Computed values

r2SCAN predicts that Co$_6$PaSi$_4$ (space group P$\bar{6}$m2, no. 187) has a number of 3p electrons per silicon atom in filled states of 2.9 and a Si 3p-band center vs. E$_F$ (occupied states) of -4.40 eV.
rMGGAC gives AlAs$_3$In$_3$P (space group Pmm2, no. 25) (remark: doubtful: the run may have ended in a false, metastable or unconverged electronic or spin state) a theoretical direct band gap of 1.685 eV.
HSE06+D3 gives germanium disulfide (GeS$_2$) (space group P2$_1$/c, no. 14) an a-axis lattice constant of 6.415 angstrom, a lattice parameter b of 8.128 angstrom, a length of lattice vector c of 6.043 angstrom, a calculated density of 2.961 g/cm3, an average nearest-neighbor distance of 2.214 angstrom and a β (conventional cell) of 103.2 deg. Measurements on GeS2 (orthorhombic, Fdd2) find a density of 3.01 g/cm³.
r2SCAN gives AuGa$_2$In (space group P4/mmm, no. 123) (keeping the AuInSn$_2$ lattice) a lowest Γ-point phonon frequency excluding acoustic modes (imaginary reported as negative) of -38.93 cm⁻¹.
r2SCAN+rVV10 gives SbSe$_5$Y$_5$ (space group C2/m, no. 12) a real relative permittivity (n² − k²) at 633 nm of 4.0 and an imaginary part of the relative permittivity at 633 nm of 0.96.
HSE06 gives C$_{12}$H$_{17}$NO$_5$S (space group P$\bar{1}$, no. 2) a theoretical lowest direct bandgap of 5.02 eV and a theoretical SOC-corrected band gap of 5.00 eV.
r2SCAN gives Ca$_4$H$_{14}$Mg$_3$ (space group P$\bar{6}$2m, no. 189) an elastic shear modulus of 35 GPa and an E of 85 GPa.
r2SCAN gives a GaHf$_2$(101) slab (space group I4/mcm, no. 140) (Hf-terminated, with Ga beneath) an outward relaxation of surface Hf atoms relative to the slab center of -0.20 angstrom.